formula	symmetry	system	theory	remark	stress along the uniaxial loading direction (positive for tension) [GPa]
PtSn4-type IrSn4	-	ε_[001] = +2%, uniaxial	r2SCAN	-	2.307
tetragonal KNbO3	P4mm	under uniaxial strain of -4.5% in the [001] direction, other dimensions fixed	PBEsol	doubtful: two programs disagree under PBEsol	-13.24